Computed values

La6Ni6P16S (space group I-43m) by r2SCAN => unit-cell volume (58 atoms) 1054 Å³
Sr3CaSe4 (space group Pm-3m) by PBEsol => cell volume V 230.6 Å³, number of formula units Z 1
In$_3$LiP$_2$Se$_2$ (space group P$\bar{4}$m2, no. 115) by PBEsol => unit cell volume (8 atoms) 204.3 Å³
BaAg2As2 (space group I4/mmm) by r2SCAN => volume of the unit cell (10 atoms) 235.3 Å³